First-principles data

- SrIn2P2 in P63/mmc, electrons: r²SCAN + SOC (remark: The undoped crystal's own electrons and holes change the coefficient by 10 μV/K or more up to 10¹⁸ per cm³ at 900 K, and the second set's often at heavier doping and lower temperature too. Those values hang on the gap, and on giving electrons and holes the same relaxation time. r2SCAN usually makes a gap too narrow. HSE06 gives these bands a gap of 1.03 eV) peak thermoelectric power factor per relaxation time at room temperature 27 ×10¹⁰ W/(m K² s), peak thermoelectric power factor per relaxation time at 600 K 66 ×10¹⁰ W/(m K² s), peak thermoelectric power factor per relaxation time at 900 K 100 ×10¹⁰ W/(m K² s)
- AlₓGa₁₋ₓAs (x = 0.5)/GaAs₁₋ₓSbₓ (x = 0.0625), coherently strained to (001)-oriented GaAs: HSE06 + SOC conduction band discontinuity ΔE_c (positive if higher in the second layer) -0.417 eV, valence band discontinuity ΔE_v (positive if higher in the first layer) -0.405 eV, calculated band gap of the first layer 1.956 eV, calculated band gap of the second layer 1.133 eV
- tetragonal BaLi₄N₂ in #141: DFT-r2SCAN electron effective mass m* 0.35 mₑ
- hexagonal Ca₃Ge₄ in #176, gallium incorporated on the germanium sublattice (Ga_Ge), Wyckoff position 6h (0.37, 0.06, 0.25): r²SCAN with HSE06 band edges acceptor ionization energy (0/-) 0.33 eV, (0/-) charge transition level below the CBM 0.37 eV
- Cs2LiInBi2 in Ibam: r²SCAN+rVV10 shear modulus μ 8.0 GPa, Young's modulus E 20.8 GPa, Poisson's ratio σ 0.30, ρ 5.85 g/cm^3, inverse volume compressibility 17.0 GPa, A^U 1.9
- bismoclite (bismuth oxychloride): DFT-r2SCAN E_f -1.4 eV/atom; vs lab value: formation enthalpy = -366.9 kJ/mol (298.15 K)
- tetragonal ReSr₂LiO₆ in #87: DFT-HSE06 electronic dielectric constant 4.08, refraction index 2.02, optical anisotropy Δn 0.005, optical reflectivity at photon energies below E_g 0.114, α_el 14.7 Å³ per formula unit
- rhombohedral In₂Au₂Ni₃ in #166: DFT-r2SCAN bare intraband plasma frequency ħω_p 5.83 eV, smallest eigenvalue of the unscreened plasma frequency tensor 5.72 eV, lowest plasmon frequency 11.41 eV, quasi-static Q_LSPR (−ε_1/ε_2) at 633 nm 0.46, percentage of solar radiation absorbed by an opaque slab 37 %, visible light transmission (VLT) through a 10 nm film 37 %
- Cu3Au-type Rh₃Hf: DFT-r2SCAN ρ 13.47 g/cm^3, formation energy ΔE_cp relative to the most competing phases -94 meV per atom, energy of cohesion 6.45 eV/atom, N(E_F) 0.80 per eV per atom
- rhombohedral MgCuF₆ in #148: r²SCAN + SOC magnetocrystalline anisotropy coefficient 0.22 MJ/m³, magnetocrystalline anisotropy energy 0.12 meV per magnetic atom
- trigonal Mo₃InLiO₈ in #156: DFT-HSE06 calculated energy band gap 2.7 eV
- orthorhombic AuK₅O₂I₂ in #55: r²SCAN+rVV10 mean Bader effective charge Q_B of K 0.80 e, mean Bader effective charge Q_B of Au 0.08 e, mean Bader effective charge Q_B of O -1.25 e, mean Bader effective charge Q_B of I -0.79 e
- rhombohedral Ba₂NCl in #166: r²SCAN+rVV10 shifted to the HSE06 gap calculated energy difference ΔE (absorption onset minus band gap) 0.43 eV, direct absorption edge (α = 10 μm⁻¹) 2.96 eV, absorption coefficient at 589 nm from direct transitions 0.23 per μm, photovoltaic efficiency limit of a 0.5 μm film from direct optical transitions 14.1 %
- monoclinic GaLaSe₂ in #4, at a pressure of 1 GPa: DFT-PBEsol lowest optical phonon frequency at Γ (imaginary shown as negative) 14.59 cm-1
- Ca3YNi8 in Cm, neutral Y-on-Ca antisite (next to 3 Ca, 12 Ni and 1 Y), 36-atom cell: SOGGA density of electronic states g(E) within roughly 0.4 eV on either side of the Fermi level 0.860 states/eV per atom
- cubic Zn₄TaZr in #216: DFT-r2SCAN partial DOS of Zr 4d states at E_F per eV and Zr atom 0.82, partial DOS of Ta 5d states at E_F per eV and Ta atom 1.31, partial DOS of Zn 3d states at E_F per eV and Zn atom 0.015